Calculations on the Al0.125In0.875P–InP0.9375As0.0625 heterointerface on a (110) InP substrate with HSE06 + SOC yield an electron barrier from the first layer into the second of -0.148 eV, a hole barrier from the first layer into the second of -0.076 eV, a calculated first layer's gap of 1.537 eV and a calculated second layer's gap of 1.313 eV. With HSE06, we obtain for the point defect N(Se) in 2H-Se2W (remark: shallow levels aren't counted) a highest stable charge of 0 e and a lowest stable charge of -1 e. Calculations on tetragonal HfH2(112) on a cubic ZnS(110) substrate, lattice match 2 with r2SCAN+rVV10 (remark: this method failed a lab check: work of separation) yield a work of separation of 1.44 J/m². With r2SCAN, we obtain for CPV2 MAX phase a superconducting gap of 0.030 meV, a London penetration depth of 55 nm, a coherence length of 2200 nm, a Sommerfeld coefficient with phonon enhancement of 5.1 mJ/(K² mol of formula units), a states of both spins at Fermi level of 0.40 per eV per atom and a plasma energy of 4.2 eV. Calculations on InO4P (space group Pnma, no. 62) (at 300 kelvin) with r2SCAN yield a frequency below which heat is carried in 100 nm grains (50%) of 80 cm-1 and a frequency below which heat is carried in 100 nm grains (90%) of 225 cm-1. Calculations on rubidium lithium chromium sulfide (Rb2LiCrS4) (space group Fddd, no. 70) with HSE06 yield a calculated band gap of 1.03 eV. Calculations on sodium cerium plutonium telluride (Na3Ce2PuTe6) (space group C2/m, no. 12) with r2SCAN+rVV10 yield a cohesive energy of 4.06 eV/atom and a density of 5.67 g/cm³. Calculations on GeK2S5Ti (space group Cmc2_1, no. 36) with r2SCAN+rVV10 yield an energy above hull of 39 meV/atom, a cohesive energy of 4.12 eV/atom and a density of 2.74 g/cm³. With r2SCAN, we obtain for the 99Ru Mössbauer effect in barium nickel ruthenium arsenide (BaNiRuAs2) (space group I-4m2, no. 119) an isomer shift against Ru metal (Ru) of -0.43 mm/s, a quadrupole coupling (Ru) of -0.12 mm/s, a field gradient Vzz (Ru) of -1.50 ×10²¹ V/m² and a field gradient's asymmetry (Ru) of 0.00. Calculations on intermetallic Rh4Fe (space group I4/m, no. 87) with r2SCAN+rVV10 (remark: not the ground state) yield a density of states within about 0.2 eV of the Fermi level of 1.012 states/eV per atom, a spin polarisation near the Fermi level of 18.24 % and a largest spin moment on one atom of 3.375 μB. Calculations on gold gallium oxide (AuGaO2) (space group R-3m, no. 166) with r2SCAN yield an elastic constant (C11) of 268 GPa, an elastic constant (C12) of 105 GPa, an elastic constant (C13) of 111 GPa, an elastic constant (C33) of 467 GPa, an elastic constant (C44) of 28.0 GPa and an elastic constant (C14) of 4.5 GPa. With r2SCAN, we obtain for VZnAl2 (space group P4/mmm) a reflectance (450 nm) of 47 %, a reflectance (550 nm) of 48 %, a reflectance (633 nm) of 53 % and a reflectance (650 nm) of 52 %. Calculations on LaAlTe2 (space group Pm) with PBEsol yield a transverse speed of sound in a polycrystal of 2.379 km/s and an elastic Debye temperature of 258.1 K. Calculations on the point defect V(Ga)^0 (4-fold site) in AsGa2N (space group R3m, no. 160) (supercell size: 28 atoms) with LDA (remark: doubtful) yield a density of states within about 0.4 eV of the Fermi level of 0.142 states/eV per atom. Calculations on a-Se47Te26Ge15Sb12 with r2SCAN+rVV10 (remark: a learned potential made the glass) yield a mean Born charge (Ge) of 2.52 e, a mean Born charge (Sb) of 2.86 e, a mean Born charge (Se) of -1.52 e and a mean Born charge (Te) of 0.04 e. Calculations on BrK5O6 (space group C2/m, no. 12) with HSE06 yield a calculated band gap of 2.50 eV. Calculations on intermetallic Mg3Zn2Ga (space group Cmmm, no. 65) with r2SCAN yield a states at the Fermi level of 0.32 per eV per atom. Calculations on electrons in AgBi2Se3Cl (space group P21/m) with HSE06 + SOC yield a Seebeck coefficient at 300 K (doping 1e+18 per cm³) of -391 μV/K, a Seebeck coefficient at 300 K (doping 1e+19 per cm³) of -206 μV/K, a Seebeck coefficient at 300 K (doping 1e+20 per cm³) of -105 μV/K and a Seebeck coefficient at 300 K (doping 1e+21 per cm³) of -25 μV/K. Calculations on intermetallic Sc2Ni3Al (space group P6_3/mmc, no. 194) with r2SCAN yield a mean Bader charge (Sc) of 1.49 e, a mean Bader charge (Ni) of -1.36 e and a mean Bader charge (Al) of 1.11 e. Calculations on lanthanum scandium oxide (LaSc2O4) (space group Cmcm, no. 63) with PBEsol yield a volume of 12.4 Å³/atom. With r2SCAN, we obtain for SrPd3P (space group P4/nmm) a bulk modulus of 108 GPa. Calculations on intermetallic Ta6VFe (space group I4/mmm, no. 139) with r2SCAN (remark: metallic, and in good metals electrons carry most of the heat) yield a bulk over shear modulus of 2.83, a longitudinal sound speed of 4.29 km/s, a transverse sound speed of 2.10 km/s, a mean sound speed of 2.36 km/s, a Debye temperature of 275 K and a minimum lattice thermal conductivity of 0.73 W/(m K). Calculations on lead indium sulfide (PbIn2S4) (space group Pnma, no. 62) with r2SCAN yield an electron mass (along b) of 0.56 m_e, an electron mass (along c) of 0.93 m_e and an electron mass (along a) of 1.3 m_e. With r2SCAN, we obtain for intermetallic CaAu6Zn2 (space group P6/mmm, no. 191) a mean Bader charge (Ca) of 1.48 e, a mean Bader charge (Au) of -0.45 e and a mean Bader charge (Zn) of 0.63 e. Calculations on lithium hafnium oxide (Li8HfO6) (space group R-3, no. 148) with r2SCAN + SOC yield a r2SCAN gap with the coupling of 6.01 eV. With r2SCAN+rVV10, we obtain for Bi3GePt2 (space group Pm, no. 6) a mean interband ε2 from 800 to 2500 nm of 33. Calculations on intermetallic Dy2NiSn6 (space group Cmmm, no. 65) with r2SCAN (remark: metallic, and in good metals electrons carry most of the heat) yield a bulk over shear modulus of 1.59, a longitudinal sound speed of 3.92 km/s, a transverse sound speed of 2.29 km/s, a mean sound speed of 2.54 km/s, a Debye temperature of 262 K and a minimum lattice thermal conductivity of 0.57 W/(m K). With r2SCAN, we obtain for ZrCoSi (space group Pnma) (remark: without LO-TO splitting) a highest zone-center phonon of 411 cm-1. With mBEEF, we obtain for ordered Cs0.5Rb0.5H (space group R3m, no. 160) a volume of 31.9 Å³/atom. Calculations on rubidium lanthanum fluoride (RbLaF4) (space group P4/mmm, no. 123) with HSE06 yield a calculated least direct gap of 8.94 eV and a calculated band gap with spin-orbit coupling of 8.53 eV. Calculations on AsCaO6Sb (space group P-31c, no. 163) with r2SCAN yield a quadrupole coupling size (Sb) of 77.0 MHz, a highest NQR line (Sb) of 23.1 MHz, a field gradient Vzz (As) of 1.26 ×10²¹ V/m², a field gradient's asymmetry (As) of 0.00, a quadrupole coupling size (As) of 9.44 MHz and a highest NQR line (As) of 4.72 MHz. Calculations on IrRhAl2 (space group Cmme) with r2SCAN yield a density of 10.47 g/cm³, a mean distance to the nearest neighbour of 2.570 Å, a lattice constant a of 5.331 Å, a lattice constant b of 7.976 Å, a lattice constant c of 5.209 Å and a mean distance from the Rh site to its 12 nearest neighbours of 2.715 Å.